Computed values

| compound | space group | method | cell volume V (Z = 2) [Å³] |
|---|---|---|---|
| Ca2GaSnN | P21/m | r2SCAN+rVV10 | 220.6 |